Calculated properties

Calculations on Sc2Pd5Bi3 in R-3m, No. 166 with r2SCAN+rVV10 yield a cell volume V (hexagonal axes, 30 atoms) of 581.7 Å³.

Calculations on Ba6AgSi2 in Immm, No. 71 with DFT-r2SCAN yield a conventional cell volume (Z = 4) of 1536 Å³.

Calculations on Ta2VSe2S4 in Cm, No. 8 with r2SCAN+rVV10 yield a unit cell volume of 363.4 Å³ and a number of atoms in the cell of 18.

With DFT-r2SCAN, we obtain for L12 TaCo3 in Pm-3m, No. 221 a volume of the conventional unit cell of 47.40 Å³ and a number of formula units Z of 1.

Calculations on Ta2Ir in I4/mmm, No. 139 with DFT-r2SCAN yield a volume of the conventional unit cell of 101.1 Å³, a number of formula units Z of 2 and a volume per atom of 16.84 Å³.

With PBE+U, we obtain for Li2Ti2VO7 in P21/m, No. 11 a unit cell volume (Z = 2) of 266.9 Å³.

With SCAN+rVV10, we obtain for GdZnSi in P-6m2, No. 187 a cell volume V of 58.64 Å³ and a number of atoms in the cell of 3.

With DFT-r2SCAN, we obtain for beta-Mg3As2 a cell volume of 105.5 Å³ and a number of atoms in the cell of 5.

With MACE-MPA-0 (machine-learned potential), we obtain for MgLu2Ta in Fm-3m, No. 225 a conventional cell volume (16 atoms) of 385.6 Å³ and a volume per atom of 24.10 Å³.

Calculations on LiSrCo4Si4 in P4/mmm, No. 123 with DFT-r2SCAN yield a unit cell volume of 151.0 Å³ and a number of formula units Z of 1.

Calculations on UIrSn in P-62m with r2SCAN+rVV10 yield a cell volume of 190.6 Å³, a number of formula units Z of 3 and a volume per atom of 21.18 Å³.

Calculations on Mn4Al3Si4 in I4/mmm, No. 139 with DFT-r2SCAN yield a unit cell volume of 258.5 Å³, a number of formula units Z of 2 and a volume per atom of 11.75 Å³.

Calculations on FeTe in Fm-3m, No. 225 with DFT-PBEsol (remark: not the ground state) yield a unit cell volume of 151.3 Å³ and a number of atoms in the cell of 8.

With Stillinger-Weber (force field), we obtain for Cd2SeS in Cm, No. 8 a unit-cell volume (8 atoms) of 209.8 Å³ and a volume per atom of 26.23 Å³.

With r2SCAN+rVV10, we obtain for HfAlIr2 in Fm-3m a unit cell volume (16 atoms) of 248.5 Å³.

Calculations on LaSmAl2O6 in Pmn21, No. 31 with DFT-r2SCAN yield a unit cell volume (20 atoms) of 213.4 Å³.

With PET-OMAD-S (machine-learned potential), we obtain for AlBNSb in R3m, No. 160 a unit cell volume (hexagonal axes) of 172.5 Å³ and a number of atoms in the cell of 12.

With r2SCAN+rVV10, we obtain for In4SbS8 in Cm, No. 8 a cell volume (26 atoms) of 652.9 Å³.

Calculations on Ba2AlNbO6 in Fm-3m, No. 225 with DFT-r2SCAN yield a unit cell volume (Z = 4) of 507.2 Å³.

With DFT-PBEsol, we obtain for Ga2AlBN4 in P-42m, No. 111 a conventional cell volume of 76.70 Å³ and a number of formula units Z of 1.

With SevenNet-0+D3(BJ) (machine-learned potential), we obtain for BaSrZr2O6 in Amm2, No. 38 a cell volume of 297.4 Å³ and a number of formula units Z of 2.

With PET-MAD-S 1.6 (machine-learned potential), we obtain for Nb2GeSn in P-6m2, No. 187 a unit cell volume of 208.4 Å³ and a number of atoms in the cell of 8.

Calculations on NiAg in R-3m, No. 166 with DFT (LDA) yield a cell volume (hexagonal axes, 6 atoms) of 78.94 Å³ and a volume per atom of 13.16 Å³.

With DFT-r2SCAN, we obtain for Nb2PdSn2 in C2/m, No. 12 a cell volume V of 593.4 Å³ and a number of formula units Z of 6.

With DFT-PBEsol, we obtain for Li2ZnSiS2Te2 in C2, No. 5 a cell volume (16 atoms) of 365.2 Å³.

Calculations on Li2CaI4 in C2/m, No. 12 with r2SCAN+rVV10 yield a conventional cell volume of 499.4 Å³ and a number of atoms in the cell of 14.

Calculations on Mg5ZnS2Se3Te in Pm, No. 6 with MACE-MPA-0 (machine-learned potential) yield a unit-cell volume (Z = 1) of 317.2 Å³.

With DFT-r2SCAN, we obtain for KCu(CN)2 in C2/m a unit cell volume of 248.3 Å³ and a number of formula units Z of 2.

Calculations on ZrTiZn in P4/nmm, No. 129 with MACE-MPA-0 (machine-learned potential) yield a volume of the conventional unit cell of 109.5 Å³ and a number of atoms in the cell of 6.

Calculations on Cd3HgTe2Se2 in Pm, No. 6 with DFT-PBEsol yield a conventional cell volume of 251.1 Å³, a number of formula units Z of 1 and a volume per atom of 31.38 Å³.

Calculations on RbK2Au3P2 in R-3m with DFT-r2SCAN yield a unit cell volume (hexagonal axes) of 656.4 Å³ and a number of formula units Z of 3.

With PET-OMat-S (machine-learned potential), we obtain for In2Ga3Al3N8 in Pm, No. 6 a unit cell volume of 197.5 Å³ and a number of formula units Z of 1.